## Ta₅S₈ (P6₃/mmc)
r2SCAN meta-GGA results
magnetisation: 0.059 T
spin polarisation at Fermi level: 74 %

## Ni₃Pd₇ (C2/m)
r2SCAN meta-GGA results
magnetisation: 0.44 T
spin polarisation at Fermi level: -64 %

## Sc₉In₃O₂ (P3̄m1)
r2SCAN meta-GGA results
magnetisation: 0.16 T
spin polarisation at Fermi level: 11 %

## Hf2MnRu (P4/mmm)
r2SCAN meta-GGA results
magnetisation: 0.31 T
spin polarisation at Fermi level: -34 %